Calculations on C4H6MnO6 (#19) with r²SCAN+U+rVV10 shifted to the HSE06 gap yield an onset of direct absorption at 1 per μm of 5.37 eV, a computed onset above band gap of 0.04 eV, an onset of direct absorption at 10 per μm of 6.82 eV, a direct absorption at 589 nm of 0.00 per μm and an efficiency of an ideal solar cell 0.5 μm thick by direct absorption of 0.0 %.

Calculations on the Sr-Ag-Zn compound Sr2Ag5Zn12 (#166) with DFT-r2SCAN yield a field gradient Vzz (Sr) of 0.39 ×10²¹ V/m², a field gradient's asymmetry (Sr) of 0.00, a quadrupole coupling size (Sr) of 2.84 MHz and a highest NQR line (Sr) of 0.474 MHz.